First-principles data

| Compound | Space group | Theory | Calculated minimum direct energy gap [eV] | Calculated band gap with SOC [eV] | Calculated smallest same-k valence-to-conduction gap with SOC [eV] |
|---|---|---|---|---|---|
| Tl2ZrCl5F | I4mm | HSE06 hybrid DFT | 4.50 | 4.30 | 4.50 |